{"formula": "C1 Pt1 V2", "sg": "P6₃/mmc, #194", "case": "rich: C", "xc": "r²SCAN", "surface energy of the most stable facet and termination in the C-rich limit [J m-2]": 1.48, "electron work function for the energetically most favorable surface orientation and termination in the carbon-rich limit [eV]": 4.60}